Computed values

At the r2SCAN level, SrCuO$_{2}$ (Cmcm, #63) shows an elastic compliance constant s$_{11}$ at T = 0 K of 9.98 1/TPa, an elastic compliance constant s$_{22}$ at T = 0 K of 5.56 1/TPa, an elastic compliance constant s$_{33}$ at T = 0 K of 5.42 1/TPa, an elastic compliance constant s$_{12}$ at T = 0 K of -2.13 1/TPa, an elastic compliance constant s$_{13}$ at T = 0 K of -0.62 1/TPa and an elastic compliance constant s$_{23}$ at T = 0 K of -2.11 1/TPa.
At the r2SCAN level, LiNbO3-type zinc metatitanate (R3c, #161) shows a S$_{11}$ + S$_{12}$ at 0 K of 2.53 1/TPa, an elastic compliance constant s$_{13}$ at T = 0 K of -1.12 1/TPa and an elastic compliance constant s$_{33}$ at T = 0 K of 4.80 1/TPa.
According to r2SCAN, ferroelectric LiNbO3 (R3c) has a S$_{11}$ + S$_{12}$ at 0 K of 4.56 1/TPa, an elastic compliance constant s$_{13}$ at T = 0 K of -1.25 1/TPa and an elastic compliance constant s$_{33}$ at T = 0 K of 4.98 1/TPa.
At the r2SCAN level, ordered Mg$_{0.75}$Cd$_{0.25}$O (Pmn2$_{1}$, #31) shows an elastic compliance constant s$_{11}$ at T = 0 K of 9.15 1/TPa, an elastic compliance constant s$_{22}$ at T = 0 K of 9.15 1/TPa, an elastic compliance constant s$_{33}$ at T = 0 K of 10.3 1/TPa, an elastic compliance constant s$_{12}$ at T = 0 K of -3.27 1/TPa, an elastic compliance constant s$_{13}$ at T = 0 K of -3.41 1/TPa and an elastic compliance constant s$_{23}$ at T = 0 K of -3.33 1/TPa.